DFT results

r²SCAN gives tetragonal Rh4RuTa5 [P4/mmm, No. 123] a permittivity at 633 nm (ε1) of 6.6 and a permittivity at 633 nm (ε2) of 25.

r2SCAN+rVV10 gives monoclinic silicon(IV) sulfide [P21/c, No. 14] an energy above hull of 0.0 meV/atom, a cohesive energy of 4.41 eV/atom and a density of 2.18 g/cm³. As measured, SiS2 (Ibam) has a cohesive energy of 4.21 eV per atom (heats of formation). As measured, SiS2 (orthorhombic, Ibam) has a density of 2.02 g/cm³.

PBEsol gives monoclinic FeW4B4 [C2/m, No. 12] a volume of 10.2 Å³/atom.

r²SCAN gives tetragonal Ag2La2O2TeSe [P4mm, No. 99] a powder d of 4.91 pm/V, a largest d with pump and harmonic polarised alike of 5.58 pm/V and a Miller ratio of 0.021 pm/V.